First-principles data

Y(10-10)/single-layer h-BN junction
functional: r²SCAN+rVV10 with HSE06 band edges
φBn: 1.314 eV
φBp: 4.307 eV

AlN(0001)/Yb interface
functional: r²SCAN with HSE06 band edges
remark: this method failed its lab check
φBn: 2.37 eV
φBp: 3.24 eV

P21/m ZrTe3(10-1) on F-43m GaN(110)
functional: r²SCAN+rVV10 with HSE06 band edges
remark: this method failed a lab check: a barrier's change between two metals on one substrate
φBn: 1.24 eV
φBp: 1.76 eV

Te_As at the interface of Al(001) with As-terminated GaAs(001), areal density 1.56 × 10¹⁴ cm⁻²
functional: DFT-r2SCAN
remark: an idealized interface; this method failed its lab check on Si and Ge
electron Schottky barrier height: 0.18 eV
p-type Schottky barrier height: 0.78 eV

film of Cu6Sn5(110) on RbSmS2(10-11)
functional: r²SCAN+rVV10 with HSE06 band edges
remark: this method failed a lab check: a barrier's change between two metals on one substrate; 4f levels left out
φBn: 0.726 eV
φBp: 2.36 eV

P6/mmm SrPd5(10-10) on I-4 ZnAl2Se4(100)
functional: r²SCAN+rVV10 with HSE06 band edges
remark: this method failed a lab check: a barrier's change between two metals on one substrate
φBn: 1.76 eV
φBp: 1.47 eV

GaN(0001)/WIr3 interface
functional: r²SCAN with HSE06 band edges
remark: this method failed its lab check
φBn: 1.61 eV
φBp: 1.54 eV

V(110)/tetragonal zirconia-type ZrO2(001) interface
functional: r²SCAN+rVV10 with HSE06 band edges
φBn: 1.02 eV

amorphous Al1O1.29N0.14 on monolayer WSe2
functional: r²SCAN with hybrid band edges
remark: a learned potential made the glass; this method failed its lab check
ΔEc (Al1O1.29N0.14 relative to WSe2): 1.203 eV
ΔEv (hole barrier): 3.514 eV

film of Bi2Ir2O7(111) on ε-GaSe(0001)
functional: r²SCAN+rVV10 with HSE06 band edges
remark: this method failed a lab check: a barrier's change between two metals on one substrate
φBn: 0.24 eV
φBp: 1.54 eV

film of TiAlN2(001) [rock salt (100)] on InAs(110)
functional: r²SCAN+rVV10 with HSE06 band edges
remark: this method failed a lab check: a barrier's change between two metals on one substrate
φBn: -0.41 eV
φBp: 0.70 eV

Si(001)/YZn3 interface
functional: r²SCAN with HSE06 band edges
remark: this method failed its lab check
φBn: 0.11 eV
φBp: 1.01 eV

Nb(110)/single-layer α-In2Se3 (octahedral In down) junction
functional: r²SCAN+rVV10 with HSE06 band edges
remark: the sheet didn't stay whole; this method failed a lab check: a barrier's change between two contacts, against spectra
φBn: 0.534 eV
φBp: 1.003 eV

film of NiAl(110) on OsAs2(001)
functional: r²SCAN+rVV10 with HSE06 band edges
remark: this method failed a lab check: a barrier's change between two metals on one substrate
φBn: 0.914 eV
φBp: 0.340 eV

Si(110)/CaSi interface, with interfacial Se
functional: r²SCAN with HSE06 band edges
remark: this method failed its lab check
φBn: 0.70 eV
φBp: 0.42 eV

film of ZrSiSe(001) on ZnWO4(110)
functional: r²SCAN+rVV10 with HSE06 band edges
remark: this method failed a lab check: a barrier's change between two metals on one substrate
φBn: 0.25 eV
φBp: 4.10 eV

GaN(10-10)/ZrRuSi interface
functional: r²SCAN with HSE06 band edges
remark: this method failed its lab check
φBn: 1.16 eV
φBp: 2.00 eV

AlGaSb2(110)/RuGa interface
functional: r²SCAN with HSE06 band edges
remark: this method failed its lab check
φBn: 0.58 eV
φBp: 0.27 eV

film of ZrSi2(010) on Ca3BN3(110)
functional: r²SCAN+rVV10 with HSE06 band edges
remark: this method failed a lab check: a barrier's change between two metals on one substrate
φBn: -0.03 eV
φBp: 1.32 eV

film of Sc5Si3(0001) on InSe(0001) (P63/mmc)
functional: r²SCAN+rVV10 with HSE06 band edges
remark: this method failed a lab check: a barrier's change between two metals on one substrate
φBn: 0.61 eV
φBp: 0.51 eV